Crystal; Space group; Method; Remark; Result
ordered Mg0.5Zn0.5S; No. 115; r2SCAN; -; "C11 114 GPa; C12 32.6 GPa; C13 57.6 GPa; C33 91.7 GPa; C44 36.5 GPa; C66 14.7 GPa"
NbVCu2Si4; No. 99; r2SCAN; -; "average QTAIM charge of Nb 0.94 e; average QTAIM charge of V 0.91 e; average QTAIM charge of Cu -0.22 e; average QTAIM charge of Si -0.35 e"
a-ZnO–In2O3–SnO2 (82 mol% ZnO, 9.3 mol% In2O3, 8.7 mol% SnO2); -; r2SCAN+rVV10; a learned potential made the glass; "mean Born charge of In 3.15 e; mean Born charge of O -2.09 e; mean Born charge of Sn 3.85 e; mean Born charge of Zn 2.12 e"
Mg5Ir3O12; No. 189; r2SCAN; -; ΔHf -1.79 eV per atom